First-principles data

According to GFN1-xTB (tight binding), SnPb3Se2Te2 in Cmmm has an incompressibility of 97 GPa.